DFT results

formula & symmetry & method & remark & result \\
\hline
BaPdZnAs2 & I-4m2 & SevenNet-l3i5 (machine-learned potential) & - & conventional cell volume (10 atoms) 226.0 Å³ \\
Sc$_3$CdGa$_2$ intermetallic & P4/mmm & r2SCAN meta-GGA & - & unit cell volume (Z = 1) 117.9 Å³; volume per atom 19.64 Å³ \\
manganese silver sulfide (MnAg$_3$S$_4$) & I$\bar{4}$2m & TM & - & unit cell volume (16 atoms) 338.2 Å³ \\
Ba$_2$RhCu intermetallic & Amm2 & r2SCAN meta-GGA & - & unit-cell volume 240.4 Å³; number of formula units Z 2 \\
Cs$_3$AuSn$_4$ intermetallic & Pmmn & r2SCAN meta-GGA & - & cell volume V 701.8 Å³; number of formula units Z 2; volume per atom 43.86 Å³ \\
rubidium copper sulfide (Rb$_2$Cu$_3$S$_4$) & Fmmm & r2SCAN meta-GGA & - & unit cell volume (Z = 4) 863.9 Å³ \\
Ta$_{48}$Ge$_{15}$Sb & P1 & GGA-PBEsol & - & unit cell volume 1093 Å³; number of atoms in the cell 64; volume per atom 17.08 Å³ \\
tungsten molybdenum nitride (WMoN$_2$) & P$\bar{3}$m1 & PET-MAD-S 1.6 (machine-learned potential) & doubtful: the cells may differ in a second way, such as a distortion that only some of them made, so their differences needn't come from the stated change & unit cell volume 39.93 Å³; number of formula units Z 1 \\
YAlO3 & R-3c & PW91 & - & volume of the unit cell (hexagonal axes, 30 atoms) 311.0 Å³ \\
calcium tin oxide (Ca$_2$Sn$_3$O$_8$) & R$\bar{3}$m & r2SCAN meta-GGA & - & unit cell volume (hexagonal axes) 542.9 Å³; number of atoms in the cell 39 \\
scandium aluminum oxide (ScAl$_3$O$_6$) & Pna2$_1$ & PBE0 & - & unit cell volume 391.6 Å³; number of atoms in the cell 40 \\
Ti3InN & Pm-3m & r2SCAN meta-GGA & - & unit cell volume 73.13 Å³; number of atoms in the cell 5 \\
SnGa$_2$Ag$_4$Sr$_2$Si & C2 & GGA-PBEsol & doubtful: it relaxed to a cell whose proportions differ from the given one's by over 8% & conventional cell volume 433.9 Å³; number of atoms in the cell 20 \\
lithium yttrium lutetium sulfide (Li$_2$YLuS$_4$) & I$\bar{4}$m2 & HSE06 hybrid DFT & - & volume of the unit cell 320.0 Å³; number of formula units Z 2 \\
orthorhombic CaGe$_2$O$_5$ & - & r2SCAN meta-GGA & - & cell volume V (32 atoms) 348.5 Å³; volume per atom 10.89 Å³ \\
LuSrBaAsO$_6$ & F$\bar{4}$3m & GGA-PBEsol & - & unit-cell volume 517.3 Å³; number of formula units Z 4 \\
WPtRh intermetallic & P4/nmm & HISS & - & cell volume (Z = 2) 88.10 Å³ \\
GaP$_3$O$_9$ & Cc & r2SCAN meta-GGA & - & volume of the conventional unit cell 624.5 Å³; number of atoms in the cell 52 \\
Co$_2$CuAl intermetallic & Fm$\bar{3}$m & MACE-MPA-0 (machine-learned potential) & - & unit cell volume 185.6 Å³; number of formula units Z 4; volume per atom 11.60 Å³ \\
Tc$_3$B$_4$C & P$\bar{6}$m2 & r2SCAN meta-GGA & - & unit cell volume (8 atoms) 73.52 Å³ \\
Hf4WC2N3 & I4mm & SevenNet-l3i5 (machine-learned potential) & - & unit cell volume (20 atoms) 234.6 Å³ \\
hafnium titanium sulfide (HfTi$_4$S$_{10}$) & C2/m & r2SCAN+rVV10 & - & unit cell volume 598.2 Å³; number of formula units Z 2 \\
TiSiO$_4$ & Cmmm & MACE-MPA-0 (machine-learned potential) & - & unit-cell volume (Z = 2) 111.1 Å³ \\
copper titanium oxide (Cu$_2$TiO$_3$) & P2$_1$/m & HSE06 hybrid DFT & - & volume of the conventional unit cell (Z = 2) 154.7 Å³ \\